Calculated properties

Compound  Space group  Method  Result
Sn₃Nb₂S₂Se₈  P3m1  rev-vdW-DF2  unit-cell volume 358.2 Å³; number of formula units Z 1
SnGa₂MgN₄  I4̄2m  HSE12s  unit-cell volume 198.1 Å³; number of formula units Z 2; volume per atom 12.38 Å³